We ran DFT-PBEsol on a Li dopant on a Pd site (LiPd) (site 3 of 3) in orthorhombic Pd₅Au₂Cu [Pbam] (on 1 of 20 sublattice sites) and found that its substitutional energy is -1.0 eV.
We ran r2SCAN+rVV10 on a Sn dopant on a Mg site (SnMg) (4-fold site) in orthorhombic Ba₂Mg₃In₄Al [C222] (on 1 of 9 sublattice sites) (remark: doubtful) and found that its substitutional energy is -0.2 eV.
We ran PET-OMat-S (machine-learned potential) on a B dopant on a C site (BC) (4-fold site) in rhombohedral Al₆C₃N₂ [R3̄m] (on 1 of 12 sublattice sites) and found that its substitutional energy is 2.2 eV.
When an I dopant on a Te site (I_Te) (site 1 of 3) in trigonal Mo₂V₂S₅Te₃ [P3m1] (on 1 of 9 sublattice sites) is calculated with PET-OMat-S (machine-learned potential) (remark: doubtful: it includes the strain energy of another functional's geometry), the substitutional energy is 0.7 eV.
We ran hybrid DFT (HSE06) on Ga substituting for Zn (site 3 of 3) in Ca2PdZn4Si3 [P-4m2] (1 in 12) and found that its substitutional energy is -0.4 eV.
We ran DFT-PBEsol on an In dopant on a vanadium site (In_V) in pyrochlore Y₂V₂O₇ (on 1 of 8 sublattice sites) and found that its substitutional energy is 2.4 eV.
When a Cd dopant on a Ga site (CdGa) (site 3 of 3) in rhombohedral Ga₇P₃As₄ [R3] (on 1 of 14 sublattice sites) is calculated with r2SCAN+rVV10 (remark: doubtful: it includes the strain energy of another functional's geometry), the substitutional energy is 1.6 eV.
We ran hybrid DFT (HSE06) on Sn substituting for Pt in Pt3Al [Pm-3m] (1 in 24) (remark: doubtful: it includes the strain energy of another functional's geometry) and found that its substitutional energy is -0.7 eV.
When a Cr dopant on a Fe site (CrFe) (site 2 of 2) in hexagonal MnFe₆Ge [P6̄m2] (on 1 of 18 sublattice sites) is calculated with DFT (r2SCAN) (remark: doubtful), the substitutional energy is 0.2 eV.
We ran SevenNet-0 (machine-learned potential) on an Au dopant on a Cu site (AuCu) in tetragonal CoNi₂Cu [P4/mmm] (on 1 of 8 sublattice sites) and found that its substitutional energy is 0.0 eV.
We ran SevenNet-0+D3(BJ) (machine-learned potential) on a Pd dopant on a Ge site (PdGe) in half-Heusler TiPtGe (on 1 of 8 sublattice sites) and found that its substitutional energy is 1.1 eV.
When Cu substituting for Hg (site 1 of 2) in Hg3ZnTe4 [I-42m] (1 in 12) is calculated with MACE-MPA-0+D3(BJ) (machine-learned potential), the substitutional energy is 0.2 eV.
When Cd substituting for Mo (10-fold site) in MoAl4 [Cm] (1 in 6) is calculated with DFT (r2SCAN), the substitutional energy is 2.7 eV.
We ran DFT-PBEsol on a F dopant on an O site (FO) (next to 2 Cd, 2 Mg and 2 Zn) in orthorhombic MgCdZn₂O₄ [Cmmm] (on 1 of 16 sublattice sites) and found that its substitutional energy is -0.1 eV.
We ran DFT (LDA) on a Bi dopant on a Ge site (BiGe) in monoclinic PdGeS₃ [C2/m] (on 1 of 6 sublattice sites) (remark: doubtful: it includes the strain energy of another functional's geometry) and found that its substitutional energy is 1.6 eV.
When a Hg dopant on a Cd site (HgCd) (next to 2 Se and 2 Te) in orthorhombic MgCd₂SeTe₂ [Imm2] (on 1 of 10 sublattice sites) is calculated with DFT (r2SCAN), the substitutional energy is 0.9 eV.